{"formula": "hexagonal In3Ag2NiMg3", "sg": "P-62m, hexagonal", "xc": "DFT (r2SCAN)", "states at the Fermi level [per eV per atom]": 0.35}
{"formula": "trigonal Sn2HfBa3O9", "sg": "P-3m1, trigonal", "case": "at a temperature of 600 K", "xc": "DFT (r2SCAN)", "frequency below which heat is carried in 100 nm grains (50%) [cm-1]": 86, "frequency below which heat is carried in 100 nm grains (90%) [cm-1]": 303}
{"formula": "C2/m NbAs2(20-1) on Ibam Ba2ZnAs2(010)", "xc": "r2SCAN+rVV10 with HSE06 band edges", "remark": "this method failed a lab check: a barrier's change between two metals on one substrate", "electron barrier [eV]": 0.788, "hole barrier [eV]": 0.328}
{"formula": "monoclinic ordered AgTe0.5SeS0.5", "sg": "Cc, monoclinic", "xc": "DFT (r2SCAN)", "powder d [pm/V]": 220, "largest d with pump and harmonic polarised alike [pm/V]": 504, "Miller ratio [pm/V]": 0.116}
{"formula": "triclinic C15H17AuBrN5", "sg": "P-1, triclinic", "xc": "r2SCAN+rVV10", "calculated least direct gap [eV]": 3.13, "calculated band gap with spin-orbit coupling [eV]": 2.99}
{"formula": "trigonal Mn3Hg3Se2Te4", "sg": "P3m1, trigonal", "xc": "DFT-PBEsol", "formation energy [eV per atom]": -0.02}
{"formula": "orthorhombic HgCs2Cl", "sg": "Cmcm, orthorhombic", "xc": "r2SCAN+rVV10", "states at Fermi level with spin-orbit coupling [per eV per atom]": 0.53}
{"formula": "triclinic NbZnLaBaO6", "sg": "P1, triclinic", "xc": "DFT (r2SCAN)", "remark": "signs depend on the cell's orientation", "piezoelectric strain coefficient (d11) [pC/N]": 0.4, "piezoelectric strain coefficient (d12) [pC/N]": -2.6, "piezoelectric strain coefficient (d13) [pC/N]": 2.9, "piezoelectric strain coefficient (d14) [pC/N]": -1.4, "piezoelectric strain coefficient (d15) [pC/N]": -5.2, "piezoelectric strain coefficient (d16) [pC/N]": -0.6}
{"formula": "monolayer α-In2Se3 (tetrahedral In down) on Ta2Se", "xc": "r2SCAN+rVV10", "unrelaxed work of separation [J/m²]": 0.330, "spacing [Å]": 3.15, "work function of the contact [eV]": 3.77, "change of vacuum level on adding the sheet [eV]": 1.69}
{"formula": "Sc3FeC3", "sg": "Cmcm", "xc": "DFT (r2SCAN)", "field gradient Vzz (Fe) [×10²¹ V/m²]": -6.10, "field gradient's asymmetry (Fe)": 0.41}
{"formula": "tetragonal SnHf2Sb3", "sg": "P-4m2, tetragonal", "case": "+2.25% biaxial strain parallel to (100)", "xc": "PET-OMAD-S (machine-learned potential)", "lowest optical phonon at the zone centre (negative if imaginary) [cm⁻¹]": 61.83}
{"formula": "orthorhombic ScLa3O6", "sg": "Cmc2_1, orthorhombic", "xc": "DFT (r2SCAN)", "field gradient Vzz (Sc) [×10²¹ V/m²]": -5.84, "field gradient's asymmetry (Sc)": 0.22, "quadrupole coupling size (Sc) [MHz]": 31.1, "highest NQR line (Sc) [MHz]": 6.62}
{"formula": "cubic PtCa6O8", "sg": "Fm-3m, cubic", "case": "valence-band holes", "xc": "HSE06+SOC", "highest power factor over relaxation time (300 K) [×10¹⁰ W/(m K² s)]": 13, "highest power factor over relaxation time (600 K) [×10¹⁰ W/(m K² s)]": 14, "highest power factor over relaxation time (900 K) [×10¹⁰ W/(m K² s)]": 12}
{"formula": "trigonal UCrAlO6", "sg": "P-31c, trigonal", "xc": "r2SCAN+U", "mean Bader basin volume (Al) [Å³]": 3.2, "mean Bader basin volume (Cr) [Å³]": 7.4, "mean Bader basin volume (U) [Å³]": 14.1, "mean Bader basin volume (O) [Å³]": 12.1}
{"formula": "orthorhombic trinickel phosphide (Ni3P)", "sg": "Cmcm, orthorhombic", "xc": "DFT (r2SCAN)", "remark": "metallic, and in good metals electrons carry most of the heat", "electronic thermal conductivity by Wiedemann Franz at 300 K [W/(m K)]": 65, "bulk over shear modulus": 2.86, "longitudinal sound speed [km/s]": 6.34, "transverse sound speed [km/s]": 3.10, "mean sound speed [km/s]": 3.48, "Debye temperature [K]": 470, "minimum lattice thermal conductivity [W/(m K)]": 1.4}
{"formula": "PbB4O7", "sg": "Pmn21", "case": "interstitial B, in the growth that favours it most", "xc": "r2SCAN with HSE06 band edges", "remark": "further charges may be stable", "formation energy with Fermi level at valence band top (charge +3) [eV]": -5.23, "formation energy with Fermi level at valence band top (charge +2) [eV]": -1.65, "formation energy with Fermi level at valence band top (charge +1) [eV]": 2.61}
{"formula": "Ag3PSe4", "sg": "I-42m", "xc": "r2SCAN and r2SCAN+rVV10", "largest electrons' part of the Pockels coefficient [pm/V]": 4.24}
{"formula": "monoclinic Lu13Gd3O24", "sg": "C2, monoclinic", "xc": "r2SCAN and HSE06", "largest longitudinal e [C/m²]": 0.08, "largest longitudinal d [pC/N]": 0.4, "largest shear d [pC/N]": 0.8, "size of hydrostatic d [pC/N]": 0.2, "largest longitudinal g [mV m/N]": 3.7, "largest thickness coupling k2 [%]": 0.0}
{"formula": "tetragonal Al9HfSc2", "sg": "P4/mmm, tetragonal", "xc": "DFT (r2SCAN)", "phonon energy below which half of the resistivity at 77 K lies [meV]": 21}
{"formula": "stannite HgCu2GeTe4", "xc": "r2SCAN+rVV10", "bulk modulus [GPa]": 55}
{"formula": "monoclinic Cr6Ti5HfGe6", "sg": "P2_1/m, monoclinic", "xc": "DFT (r2SCAN)", "largest atomic moment [μB]": 2.74, "magnetisation [T]": 0.00, "size of the spin polarisation at Fermi level [%]": 0.00}
{"formula": "orthorhombic MoTa5", "sg": "Cmmm, orthorhombic", "xc": "PBEsol+DMFT", "largest lasting moment of a d shell in the paramagnet [μB]": 0.085, "largest instantaneous moment of a d shell [μB]": 1.721, "mass enhancement of the quasiparticles": 1.012}
{"formula": "PtAu", "sg": "R-3m", "xc": "DFT (r2SCAN)", "interband ε2 (3 eV)": 9.8, "interband ε2 (5 eV)": 5.4}
{"formula": "Cs4OI2", "sg": "I4/mmm", "xc": "r2SCAN+rVV10", "energy above hull [meV/atom]": 42, "cohesive energy [eV/atom]": 2.81, "density [g/cm³]": 4.19, "formation energy with spin-orbit coupling [eV/atom]": -1.541}
{"formula": "monoclinic Zn2Ca2As3", "sg": "C2/m, monoclinic", "xc": "DFT (r2SCAN)", "bulk modulus [GPa]": 60}
{"formula": "monoclinic CoCaF5", "sg": "P2_1/c, monoclinic", "xc": "r2SCAN+U", "energy above hull [meV/atom]": 14, "density [g/cm³]": 3.31}
{"formula": "triclinic Ta3Ba7O15", "sg": "P1, triclinic", "xc": "DFT (r2SCAN)", "elastic constant (C45) [GPa]": 0.6, "elastic constant (C46) [GPa]": 0.9, "elastic constant (C56) [GPa]": -0.5}
{"formula": "trigonal LuCaLiF6", "sg": "P3, trigonal", "case": "-0.8% [1-100] uniaxial strain", "xc": "DFT (r2SCAN)", "volume [Å³ per atom]": 11.1}
{"formula": "rock-salt LaS", "sg": "Fm-3m", "xc": "AM05", "isotropic shear modulus [GPa]": 41.9, "isotropic Young's modulus [GPa]": 108, "isotropic Poisson's ratio": 0.293, "elastic constant C11 [GPa]": 213, "elastic constant C12 [GPa]": 24.9, "elastic constant C13 [GPa]": 24.9}
{"formula": "trigonal YGdCs2S4", "sg": "P-3m1, trigonal", "xc": "r2SCAN+rVV10", "net magnetic moment [μB per atom]": 0.00}
{"formula": "tetragonal B2AsP", "sg": "I-42d, tetragonal", "case": "at a temperature of 300 K", "xc": "DFT (r2SCAN)", "median free path (heat carriers) [nm]": 750, "median speed (heat carriers) [km/s]": 4.9, "median lifetime (heat carriers) [ps]": 160}
{"formula": "beta-sodium azide", "xc": "the RPA on formation and cohesion (on r2SCAN's orbitals)", "cohesive energy by the RPA [eV per atom]": 3.81, "formation energy by the RPA [eV per atom]": 0.02, "experiment": "formation enthalpy 21.7 kJ/mol (298.15 K)"}